{"compound": "V₂Fe₄ZnSn", "space_group": "P4/mmm", "method": "r²SCAN", "volume [Å³/atom]": 13.6}